Simulation summary

When La2Ni3 (Cmce) is calculated with vdW-DF (remark: doubtful: it includes the strain energy of another functional's geometry), the energy of formation is -0.27 eV per atom.
We ran PET-MAD-S 1.6 (machine-learned potential) on ZrTiSi (No. 46) and found that its lowest optical phonon at the zone centre (negative if imaginary) is 152.5 cm⁻¹.
When CsTmZnTe3 (No. 63) (T = 300 K) is calculated with r²SCAN+rVV10, the lattice thermal conductivity within one 100 nm grain (a) is 1.5 W/(m K), the lattice thermal conductivity within one 100 nm grain (b) is 0.39 W/(m K) and the lattice thermal conductivity within one 100 nm grain (c) is 0.99 W/(m K).
We ran r²SCAN+rVV10 on the (201) surface of Bi2Mo3Te3 (C2/m) and found that its surface energy is 0.23 J/m².
When hole transport in Tl2PbZrSe4 (No. 15) is calculated with HSE06 + spin-orbit coupling, the Seebeck coefficient at 600 K (doping 1e+18 per cm³) is 434 μV/K, the Seebeck coefficient at 600 K (doping 1e+19 per cm³) is 241 μV/K and the Seebeck coefficient at 600 K (doping 1e+20 per cm³) is 91 μV/K.
When LaAg4Ga2 (No. 65) is calculated with r²SCAN, the reflectance (450 nm) is 55 %, the reflectance (550 nm) is 62 %, the reflectance (633 nm) is 62 % and the reflectance (650 nm) is 63 %.
When Na2MnGeF6 (No. 146) is calculated with r²SCAN+U, the site moments (Mn) is 4.26 μB.
When Ca2V2O7(O2) (No. 15) is calculated with r²SCAN, the energy of formation is -2.52 eV per atom.
We ran r²SCAN+SOC on TiMoS4 (R3m) (-1.6% uniaxial strain along [1-100]) and found that its density of states within about 0.2 eV of the Fermi level is 0.250 states/eV per atom.
When CaMg2Al2N4 (No. 8) (T = 300 K) is calculated with r²SCAN, the median free path (heat carriers) is 38 nm, the median speed (heat carriers) is 4.7 km/s and the median lifetime (heat carriers) is 8.3 ps.
When Cs2NaUCl6 (No. 225) is calculated with r²SCAN+U, the highest NQR line (Cl) is 2.39 MHz.
We ran B3LYP on LBO (LiB3O5) and found that its calculated band gap is 8.55 eV. Experiment gives it an optical gap of 8.0 eV (single crystal, absorption edge at 155 nm).
When Ba2CaGeTe4 (No. 10) is calculated with SevenNet-l3i5 (machine-learned potential), the lowest optical phonon at the zone centre (negative if imaginary) is -47.86 cm⁻¹.
We ran r²SCAN on 2H-YCuO2 and found that its mean Bader basin volume (Y) is 12.7 Å³, its mean Bader basin volume (Cu) is 19.3 Å³ and its mean Bader basin volume (O) is 14.6 Å³.
We ran HSE06 + spin-orbit coupling on electrons in Ta2NbO7F (Cmmm) and found that its Seebeck coefficient at 300 K (doping 1e+18 per cm³) is -456 μV/K, its Seebeck coefficient at 300 K (doping 1e+19 per cm³) is -266 μV/K, its Seebeck coefficient at 300 K (doping 1e+20 per cm³) is -130 μV/K and its Seebeck coefficient at 300 K (doping 1e+21 per cm³) is -30 μV/K.
We ran HSE06 + spin-orbit coupling on mobile electrons in K2CaV2O7 (No. 2) (remark: The electrons are so heavy that they may hop rather than move in bands, which the calculation assumes) and found that its Seebeck coefficient at 600 K (doping 1e+18 per cm³) is -800 μV/K, its Seebeck coefficient at 600 K (doping 1e+19 per cm³) is -601 μV/K, its Seebeck coefficient at 600 K (doping 1e+20 per cm³) is -403 μV/K and its Seebeck coefficient at 600 K (doping 1e+21 per cm³) is -203 μV/K.